We ran HSE06 with r2SCAN's spin-orbit shift on a bilayer with MoSeS on top of ZrS2 and found that its calculated energy gap of the bottom layer is 1.98 eV and its calculated energy gap of the top layer is 1.94 eV.
When a bilayer with MoxW1−xTe2 (x = 0.75) on top of ZrSeS is calculated with HSE06 with r2SCAN's spin-orbit shift (remark: unreliable, as it has next to no gap), the calculated energy gap of the bottom layer is 1.38 eV and the calculated energy gap of the top layer is 1.33 eV.
We ran HSE06 with r2SCAN's spin-orbit shift on a bilayer with Cu2WS4 on top of antimonene and found that its calculated energy gap of the bottom layer is 1.466 eV and its calculated energy gap of the top layer is 2.485 eV.
We ran HSE06 with r2SCAN's spin-orbit shift on a bilayer with PtS2 on top of PtTeS and found that its calculated energy gap of the bottom layer is 1.23 eV and its calculated energy gap of the top layer is 2.62 eV.
When a bilayer with HfNCl on top of In2Se3-tet is calculated with HSE06 with r2SCAN's spin-orbit shift, the calculated energy gap of the bottom layer is 1.50 eV and the calculated energy gap of the top layer is 3.37 eV.
When a bilayer with phosphorene on top of PtS2 is calculated with HSE06 with r2SCAN's spin-orbit shift, the calculated energy gap of the bottom layer is 2.62 eV and the calculated energy gap of the top layer is 1.55 eV.
We ran HSE06 with r2SCAN's spin-orbit shift on a bilayer with BiClTe on top of GaS and found that its calculated energy gap of the bottom layer is 3.30 eV.
When a bilayer with SrFI on top of GaS is calculated with HSE06 with r2SCAN's spin-orbit shift, the calculated energy gap of the bottom layer is 3.30 eV and the calculated energy gap of the top layer is 5.42 eV.
We ran HSE06 with r2SCAN's spin-orbit shift on MoSe2 on HfS2 and found that its calculated energy gap of the bottom layer is 2.007 eV and its calculated energy gap of the top layer is 1.795 eV.
We ran HSE06 with r2SCAN's spin-orbit shift on a bilayer with HfNI on top of MoTeSe and found that its calculated energy gap of the bottom layer is 1.59 eV and its calculated energy gap of the top layer is 1.37 eV.
When PtO2 on In2Se3-oct is calculated with HSE06 with r2SCAN's spin-orbit shift, the calculated energy gap of the bottom layer is 1.50 eV and the calculated energy gap of the top layer is 3.43 eV.
We ran HSE06 with r2SCAN's spin-orbit shift on a bilayer with LaOCl on top of ZrNBr and found that its calculated energy gap of the bottom layer is 2.58 eV and its calculated energy gap of the top layer is 5.90 eV.
We ran HSE06 with r2SCAN's spin-orbit shift on a bilayer with WSSe on top of ZrS2 and found that its calculated energy gap of the bottom layer is 1.981 eV and its calculated energy gap of the top layer is 1.904 eV.
We ran HSE06 with r2SCAN's spin-orbit shift on ZnPS3 on PtSSe and found that its calculated energy gap of the bottom layer is 2.111 eV and its calculated energy gap of the top layer is 3.430 eV.